First-principles data

Within r2SCAN meta-GGA, YTe2 (C2/m) is found to have a conventional cell volume (12 atoms) of 424.9 Å³.
Within r2SCANh, alpha-GeTe (R3m) is found to have a conventional cell volume (hexagonal axes) of 168.8 Å³ and a number of formula units Z of 3.
BaSrCu2 (P4/mmm) was studied in DFT (PBEsol), where its conventional cell volume equals 106.4 Å³, its number of formula units Z equals 1 and its volume per atom equals 26.60 Å³.
Cs2PtF6 (P-3m1) was studied in r2SCAN meta-GGA, where its conventional cell volume equals 167.4 Å³ and its number of atoms in the cell equals 9.
Ni3Fe2Mn (C2/m) was studied in MEAM (force field), where its conventional cell volume equals 277.6 Å³ and its number of atoms in the cell equals 24.
Within r2SCAN meta-GGA, InScLa2N4 (P4/mmm) is found to have a conventional cell volume of 126.0 Å³ and a number of formula units Z of 1.
Ag2CuAl (P3m1) was studied in DFT (PBEsol), where its conventional cell volume (4 atoms) equals 60.14 Å³ and its volume per atom equals 15.03 Å³.
InGa2PSb2 (Cm) was studied in DFT-LDA, where its conventional cell volume equals 319.1 Å³ and its number of atoms in the cell equals 12.
Within MACE-MPA-0 (machine-learned potential), NbK3O8 (I-42m) is found to have a conventional cell volume (24 atoms) of 391.0 Å³.
CsCl-type HgLa was studied in PET-OMAD-S (machine-learned potential), where its conventional cell volume equals 56.49 Å³ and its number of formula units Z equals 1.
Ca2ZnAuN (P4/mmm) was studied in DFT-LDA, where its conventional cell volume (Z = 1) equals 88.77 Å³.
Cs2ThPbSeS3 (Pm) was studied in DFT (PBEsol), where its conventional cell volume (8 atoms) equals 255.1 Å³.
BeAg2GeSe4 (I-4) was studied in r2SCAN meta-GGA, where its conventional cell volume equals 368.3 Å³ and its number of atoms in the cell equals 16.
rock salt TiN was studied in DFT (PBE), where its conventional cell volume equals 76.60 Å³ and its number of formula units Z equals 4.
Within DFT (PBEsol), Zr2CuAs3 (P-4m2) is found to have a conventional cell volume (6 atoms) of 107.2 Å³.
KRe8Te8Se8Cl31 (P1) was studied in HSE06+D3, where its conventional cell volume (Z = 1) equals 1495 Å³.
ordered Mg0.25Hg0.5Zn0.25Te0.75S0.25 (Cm) was studied in r2SCAN meta-GGA, where its conventional cell volume (16 atoms) equals 488.0 Å³ and its volume per atom equals 30.50 Å³.
Within WC, ordered Hf0.25Ti0.75N (Pm-3m) is found to have a conventional cell volume (8 atoms) of 79.95 Å³.
HgZn3Te4 (P63mc) was studied in DFT (PBEsol), where its conventional cell volume equals 470.5 Å³ and its number of formula units Z equals 2.
Within r2SCAN+rVV10, Mn2Fr2BrCl5 (Amm2) (remark: not the ground state) is found to have a conventional cell volume of 586.8 Å³ and a number of formula units Z of 2.
half-Heusler ZrNiGe (F-43m) was studied in r2SCAN meta-GGA, where its conventional cell volume equals 200.9 Å³, its number of formula units Z equals 4 and its volume per atom equals 16.74 Å³.
Zn3BeTe4 (P3m1) was studied in DFT (PBEsol), where its conventional cell volume (Z = 1) equals 211.9 Å³.
NiTiMg (P4/nmm) was studied in r2SCAN meta-GGA, where its conventional cell volume (6 atoms) equals 93.73 Å³.
Within HSE12s, LiBiF4 (I41/amd) is found to have a conventional cell volume (Z = 4) of 317.4 Å³ and a volume per atom of 13.23 Å³.